Calculated properties

Experiment gives YPO4 (xenotime) a refractive index of 1.72 (at 589 nm, mineral). Experiment gives YPO4 (xenotime, I41/amd) a size of the birefringence of 0.095 (at 589 nm). Calculations on yttrium(III) phosphate (Cmcm) with r2SCAN, of the electrons alone, at long wavelengths yield a refractive index of 1.701 and a birefringence of 0.040.
Calculations on LiMnS₂ (P4/mmm) with r²SCAN yield an energy of formation of -1.05 eV/atom.
Calculations on RuNbN₂ (P3̄m1) with PET-MAD-S 1.6 (machine-learned potential) yield a volume of 10.7 Å³/atom.
With r2SCAN with independent particles and HSE06's gap, we obtain for LiBaAsP₆ (P2₁/m) (gap: HSE06, wavelength: 589, thickness: 500) an electronic permittivity by independent particles of 7.62.
Calculations on Nb₃In (Fm3̄m) with PBE yield an energy of mixing from Nb and In in the Im-3m structure of 114.7 meV/atom.
With r²SCAN, we obtain for Co8Ni3Cu3 (R-3m) a density of 9.17 g/cm³, an energy above competing phases of 34 meV/atom, a cohesive energy of 4.52 eV/atom and a states at Fermi level of 0.81 per eV per atom.
Calculations on calcium carbodiimide (R3̄m) with PBE0@PBE yield a theoretical band gap of 5.60 eV.
Calculations on cesium strontium trifluoride (Im3̄) with r²SCAN yield a density of 4.28 g/cm³, an energy above competing phases of 16 meV/atom and a cohesive energy of 4.69 eV/atom.
With r²SCAN, we obtain for YCu₂Ga₂ (I4/mmm) a shear modulus of 38 GPa and a Young's modulus of 101 GPa.
As measured, TaN (phase not stated) has a formation enthalpy of -252 kJ/mol (298 K). Calculations on ε-tantalum(III) nitride (P6̄2m) with r²SCAN yield an energy of formation of -1.36 eV/atom.
With r²SCAN, we obtain for YAu₃ (Pmmn) a shear modulus of 28 GPa and a Young's modulus of 78 GPa.
Calculations on BiGaO₃ (P6₃) with r²SCAN yield a net moment of 0.00 μB/atom.
Calculations on Ge₂SbP₃ (Pnma) (temperature: 300, bands: hse06, carriers: holes, doping: 19) with perturbation theory (r2SCAN) yield an electronic permittivity, as AMSET was given it of 10.6.
With r²SCAN, we obtain for Li₂Zr₅S₈ (C2/m) a ratio of the second-greatest to the greatest of the three principal plasma energies of 0.92, a mean ε2 of the transitions between bands from 800 to 2500 nm of 22.0, a mean absorption of a small sphere in water from 700 to 1350 nm of 11.4 μm² per μm³ and a mean absorption of a small sphere in water from 400 to 700 nm of 21.6 μm² per μm³.
Calculations on TiP-type HfAs with PBEsol yield a phonon-limited resistivity at 300 K of 31.2 μΩ cm.
As measured, Ti0.5Mo0.5 (alloy, β, Im-3m) has a superconducting temperature of 1.8 K (polycrystal, quenched from 1100 °C, magnetic). With anisotropic Eliashberg theory in PBEsol, we obtain for TiMo (Imma) a superconducting temperature by anisotropic Eliashberg theory of 6.3 K.
Calculations on B₂NP (P3m1) (-0.75% biaxial strain in the (0001) plane) with PBEsol yield a lowest optical phonon at the zone centre (negative if imaginary) of 267.9 cm⁻¹.
With PBE, we obtain for Pd (Fm-3m) (remark: doubtful) a density of states within about 0.4 eV of the Fermi level of 1.671 states/eV per atom.
Calculations on Zr2N2S (P-3m1) (+3% biaxial strain in the (0001) plane, other dimensions held) with LDA yield a theoretical smallest direct gap of 1.410 eV.
With r²SCAN, we obtain for CdNiO₃ (R3̄) a density of 6.70 g/cm³, an energy above competing phases of 50 meV/atom and a cohesive energy of 3.89 eV/atom.
Calculations on KZnI (P4/nmm) with HSE06 yield a theoretical band gap of 3.49 eV.
Calculations on alpha-hafnium metal (+1.5% shear strain between [0001] and [11-20]) with PBEsol yield a mean distance to the nearest neighbour of 3.076 Å, a shortest distance from Hf to its first shell of neighbours of 3.076 Å and a longest distance from Hf to its first shell of neighbours of 3.160 Å.
With r2SCAN, we obtain for B-doped diamond (C) with a dopant concentration of 10^20.35 cm⁻³, annealed at 700 °C after growth at 1700 °C and a hydrogen pressure of 10^−1 bar (remark: hydrogen from H2 or its compound with the anion, whichever gives it the lower chemical potential) a log10 of the holes per cm³ of 20.35 and a supersaturation of 0.0559 eV.
Experiment gives TeO2 (P41212) a formation enthalpy of -77.69 kcal/mol (298 K). With HSE06, we obtain for paratellurite (tellurium(IV) oxide) an energy of formation of -0.93 eV/atom.